LuAl3C3 (P63/mmc) | r²SCAN + SOC (remark: The undoped crystal's own electrons and holes change the coefficient by 10 μV/K or more up to 10¹⁹ per cm³ at 600 K and up to 10²⁰ at 900 K, and the second set's often at heavier doping and lower temperature too. Those values, of which some even have their sign reversed, hang on the gap, and on giving electrons and holes the same relaxation time. r2SCAN usually makes a gap too narrow. HSE06 gives these bands a gap of 0.70 eV) | intrinsic electrical conductivity divided by the relaxation time at 300 K 0.011 ×10¹⁸ per Ω m s | intrinsic electrical conductivity divided by the relaxation time at 600 K 0.43 ×10¹⁸ per Ω m s | intrinsic electrical conductivity divided by the relaxation time at 900 K 1.9 ×10¹⁸ per Ω m s
1T-SnSe2 (P-3m1) | r²SCAN + SOC (remark: The undoped crystal's own electrons and holes change the coefficient by 10 μV/K or more up to 10¹⁸ per cm³ at 600 K and up to 10¹⁹ at 900 K, and the second set's often at heavier doping and lower temperature too. Those values, of which some even have their sign reversed, hang on the gap, and on giving electrons and holes the same relaxation time. r2SCAN usually makes a gap too narrow. HSE06 gives these bands a gap of 1.21 eV) | σa/τ (undoped, 600 K) 0.0060 ×10¹⁸ per Ω m s | σa/τ (undoped, 900 K) 0.18 ×10¹⁸ per Ω m s | σc/τ (undoped, 600 K) 0.0044 ×10¹⁸ per Ω m s | σc/τ (undoped, 900 K) 0.11 ×10¹⁸ per Ω m s